DFT results

| formula | symmetry | functional | result |
|---|---|---|---|
| VRh8Ga2 | C2/m, No. 12 | DFT (r2SCAN) | optical dielectric constant (real part, 633 nm) -17; imaginary part of the dielectric function at 633 nm 41 |
| Eu3Ta2N6 | I4/mmm, No. 139 | DFT (r2SCAN) | imaginary part of the interband dielectric function at 0.5 eV 14; imaginary part of the interband dielectric function at 0.75 eV 3.0; imaginary part of the interband dielectric function at 1 eV 3.3; imaginary part of the interband dielectric function at 1.25 eV 2.5; imaginary part of the interband dielectric function at 1.5 eV 3.7; imaginary part of the interband dielectric function at 2 eV 3.6 |